compound	space group	system	theory	adsorption energy of intact N2 (r²SCAN) [eV]
HfZn	Pm-3m	(110) surface	DFT (r2SCAN)	-1.66